r2SCAN+U predicts that BaW4O12 (space group Im-3m) has a highest O NQR frequency of 0.689 MHz.

r²SCAN gives Ba2IrO6Pa (space group Fm-3m, cubic) a highest O NQR frequency of 1.09 MHz.

r2SCAN+U gives SrW4O12 (space group Im-3m) a highest O NQR frequency of 0.627 MHz.

r2SCAN+U+rVV10 gives Br6Cs2MnSr (space group P-3m1, trigonal) a highest Br NQR frequency of 35.7 MHz.

r2SCAN+U predicts that Ba2NiOsO6 (space group Fm-3m) has a highest O NQR frequency of 1.39 MHz.

r²SCAN gives As2Mg2Y (space group P-3m1, trigonal) a highest As NQR frequency of 0.466 MHz.

r²SCAN gives Cd3O12SrTi4 (space group Im-3, cubic) a highest Ti NQR frequency of 0.571 MHz, an electric field gradient V_zz at O of -2.01 ×10²¹ V/m², a η_Q(O) of 0.30, an O quadrupolar coupling constant C_Q (absolute value) of 1.25 MHz and a highest O NQR frequency of 0.367 MHz.